DFT results

rutile GeO2 (space group P42/mnm) by SCAN, Reuss's bound, as under hydrostatic pressure -> bulk modulus 237 GPa; vs measured: bulk modulus 265 GPa (rutile)
YCuGa2 (space group #63) by r2SCAN meta-GGA (remark: metallic, and in good metals electrons carry most of the heat) -> bulk over shear modulus 2.09, longitudinal sound speed 4.84 km/s, transverse sound speed 2.62 km/s, mean sound speed 2.92 km/s, Debye temperature 330 K, minimum lattice thermal conductivity 0.81 W/(m K)